compound & space group & case & functional & result \\
\hline
Pd$_3$P$_2$S$_8$ & P$\bar{3}$m1 & - & r2SCAN+rVV10 & effective mass of conduction electrons within the a–b plane 1.5 m₀; effective mass of electrons along the crystallographic c axis 0.99 m₀ \\
intermetallic Hf$_6$Zr$_2$Fe & P$\bar{6}$2m & - & r2SCAN & formation energy from the elements 0.0 eV atom⁻¹ \\
MgRh4In3 & I4/mmm & neutral Mg-on-In antisite (site 1 of 2), 32-atom cell & LDA & average DOS within approximately ±0.4 eV of the Fermi level 0.281 states/eV per atom \\
intermetallic Mg$_3$Ir$_2$Ga & Fd$\bar{3}$m & - & r2SCAN & real part of the dielectric constant at a wavelength of 633 nm -0.99; imaginary part of the relative permittivity at 633 nm 22 \\
TiNbMoPd & P4mm & - & r2SCAN & unscreened Drude ħω_p 4.41 eV; lowest principal unscreened plasma frequency 4.32 eV; energy of the lowest plasmon mode 12.06 eV; solar absorptance of an opaque sample 38 %; luminous transmittance of a 10 nm thick film 11 %; spectral width of the indefinite-permittivity range 0.00 eV \\
EuBO3 & P-1 & - & r2SCAN & m$_h$* at 14° from [1$\bar{1}$$\bar{1}$] 1.8 m₀; m$_h$* at 14° from [01$\bar{1}$] 4.7 m₀; m$_h$* at 14° from [111] 10 m₀ \\
Ta3ReS6Se2 & Imm2 & -3% biaxial strain in the (010) plane & r2SCAN+D3(BJ) & unit-cell edge length a 3.194 angstrom; cell length b 25.39 angstrom; lattice parameter c 5.529 angstrom; mass density 7.992 g/cc; mean distance to the closest neighbouring atom 2.430 angstrom; d$_{min}$(Ta–first shell) 2.418 angstrom \\
barium rhodium antimonide (BaRh$_2$Sb$_2$) & I4/mmm & - & TM & average DOS within approximately ±0.2 eV of the Fermi level 0.708 states/eV per atom \\